Computed values

Formula & Space group & Theory & ħω_p [eV] & rms electron group velocity at EF [×10⁵ m/s] & Product of electrical resistivity ρ and carrier mean free path λ [×10⁻¹⁶ Ω m²] & Minimum plasma energy ħω_p [eV] & Highest plasma frequency ωp in any direction [eV] & Product of bulk resistivity and mean free path (ρ0λ) along the optimal axis [×10⁻¹⁶ Ω m²] \\
\hline
Zr2MnAu & P4/mmm & r2SCAN meta-GGA & 4.88 & 5.33 & 11.7 & 4.80 & 4.92 & 11.1 \\
K2Cu2CrTe4 & C2/m & r2SCAN+rVV10 & 2.22 & 4.36 & 44.6 & 0.21 & 2.99 & 26.5 \\
Fe1 Hf2 Nb1 & P4/mmm, No. 123 & r2SCAN meta-GGA & 4.89 & 4.75 & 10.2 & 3.65 & 5.40 & 8.50 \\
Al1 Ca2 Mg5 Zn2 & P4/mbm, No. 127 & r2SCAN meta-GGA & 4.61 & 6.10 & 15.2 & 4.27 & 5.23 & 12.6 \\
CoPdSb & P4/nmm & r2SCAN meta-GGA & 3.07 & 5.02 & 27.3 & 2.34 & 3.37 & 23.6 \\
Al3 Cu2 Sr2 & C2/m, No. 12 & r2SCAN meta-GGA & 4.23 & 6.29 & 19.1 & 3.48 & 4.80 & 15.5 \\
ordered ZnGa0.75Al0.25 & C2/m, No. 12 & r2SCAN meta-GGA & 6.99 & 10.7 & 11.6 & 6.38 & 7.42 & 10.3 \\
La1 O15 Sr4 Ti5 & C2/m, No. 12 & r2SCAN+U & 1.89 & 3.28 & 48.2 & 1.78 & 1.96 & 45.2 \\
Fe1 Pt6 Ru1 & C2/m, No. 12 & r2SCAN meta-GGA & 2.53 & 2.13 & 18.2 & 2.30 & 2.71 & 16.5 \\
Ba2 In1 Pd2 & Fdd2, No. 43 & r2SCAN meta-GGA & 2.22 & 2.89 & 32.0 & 1.89 & 2.46 & 28.0 \\
Ba2 Cu5 Zn5 & Pmmm, No. 47 & r2SCAN meta-GGA & 5.25 & 6.39 & 12.6 & 4.14 & 6.85 & 8.13 \\
Au1 Cd4 La2 Rh1 & Amm2, No. 38 & r2SCAN meta-GGA & 3.22 & 4.73 & 23.9 & 2.15 & 4.15 & 14.7 \\
Sn3 Sr2 Zn1 & P6_3/mmc, No. 194 & r2SCAN meta-GGA & 1.02 & 4.06 & 208 & 1.01 & 1.05 & 192 \\
Ag1 Al3 Zr2 & R-3m, No. 166 & r2SCAN meta-GGA & 3.64 & 4.24 & 16.9 & 3.55 & 3.82 & 15.2 \\
Fe14 Mo1 Si1 & Cmmm, No. 65 & r2SCAN meta-GGA & 3.43 & 2.99 & 14.4 & 2.54 & 3.89 & 11.9 \\
La3 O6 Zn1 & Cmc2_1, No. 36 & r2SCAN meta-GGA & 0.33 & 0.68 & 360 & 0.20 & 0.44 & 213 \\
Pt6 Zn5 Zr1 & Cmmm, No. 65 & r2SCAN meta-GGA & 4.92 & 8.08 & 17.1 & 3.21 & 6.35 & 10.3 \\
Cu1 K1 Se3 Y1 & P2_1/m, No. 11 & r2SCAN+rVV10 & 1.72 & 2.32 & 40.9 & 0.77 & 2.49 & 20.7 \\
BiInS2 & C2/m & r2SCAN+rVV10 & 0.74 & 4.11 & 409 & 0.43 & 0.95 & 232 \\
Mg1 Pt4 Si2 Y1 & Amm2, No. 38 & r2SCAN meta-GGA & 4.09 & 5.94 & 18.4 & 3.48 & 5.09 & 12.3 \\
La1 N1 Ni2 Sn1 & Cmcm, No. 63 & r2SCAN meta-GGA & 2.52 & 2.67 & 22.3 & 1.84 & 2.87 & 18.2 \\
Ca1 Co1 Y2 & P4/mmm, No. 123 & r2SCAN meta-GGA & 2.19 & 3.26 & 37.5 & 0.52 & 2.66 & 25.8 \\
Ag1 Al1 Zn6 & P4/mmm, No. 123 & r2SCAN meta-GGA & 8.24 & 11.7 & 8.93 & 7.91 & 8.87 & 7.99 \\
Cr1 Na3 Sc3 Te8 & R-3m, No. 166 & r2SCAN+rVV10 & 2.09 & 5.47 & 64.3 & 0.19 & 2.56 & 43.0 \\
Al1 Pd1 Pt1 Y1 & P-6m2, No. 187 & r2SCAN meta-GGA & 4.70 & 5.54 & 14.0 & 3.72 & 5.13 & 12.1 \\
La4PdCu & P4/mcc & r2SCAN meta-GGA & 2.48 & 2.81 & 24.1 & 2.19 & 2.97 & 17.6 \\
Hf1 Mn1 Ni6 & P6_3/mmc, No. 194 & r2SCAN meta-GGA & 3.61 & 3.00 & 13.6 & 3.43 & 3.94 & 12.0 \\
Sr3PdIn2 & Pnma & r2SCAN meta-GGA & 2.37 & 3.12 & 29.8 & 1.49 & 3.46 & 15.1 \\
Al8 Pd3 Y3 & C2/m, No. 12 & r2SCAN meta-GGA & 3.06 & 4.53 & 25.3 & 2.55 & 3.82 & 16.4 \\
Am1 Fe1 I6 & C2/m, No. 12 & r2SCAN+U+rVV10 & 0.90 & 1.59 & 108 & 0.65 & 1.10 & 83.2 \\
As1 Fe8 & I4/mmm, No. 139 & r2SCAN meta-GGA & 3.93 & 3.44 & 12.8 & 3.48 & 4.70 & 9.78 \\
P3 S1 Se4 Y8 & R-3m, No. 166 & r2SCAN meta-GGA & 3.84 & 6.33 & 22.6 & 3.23 & 4.11 & 20.0 \\